Calculated properties

crystal  symmetry  system  method  remark  result
cubic KSF  Fm-3m, no. 225  (1 1 0) surface plane, top layer 2 F, then K2SiF2  r2SCAN meta-GGA  -  surface energy 0.23 J/m²
CrVS3  P21/m, no. 11  -  r2SCAN meta-GGA  -  net magnetic moment 0.00 μB per atom
BeGa2Te4  I-4, no. 82  -  r2SCAN+rVV10  -  volume 28.3 Å³ per atom
Si(NH3)2F4·2NH3  Cmce, no. 64  -  r2SCAN+rVV10  -  mean electron effective mass 0.56 electron masses
C6H8Al2O4  P-1, no. 2  -  HSE06+D3(BJ)  -  calculated band gap 3.74 eV
TiTaMn  I4mm, no. 107  -  r2SCAN meta-GGA  -  formation energy -0.06 eV per atom
In5P2As2Sb  Imm2, no. 44  -  DFT (PBEsol)  -  shear modulus (Hill average) 26.14 GPa; Young's modulus (Hill average) 67.87 GPa; Poisson's ratio (Hill average) 0.298; Vickers hardness (empirical estimate) 3.947 GPa; longitudinal speed of sound in a polycrystal 4.129 km/s; transverse speed of sound in a polycrystal 2.215 km/s
GeSi2  Pm, no. 6  neutral Ge self-interstitial (Ge_i), Si-rich case, periodic cell with 24 atoms  BLYP  doubtful: it includes the strain energy of another functional's geometry  formation energy 4.61 eV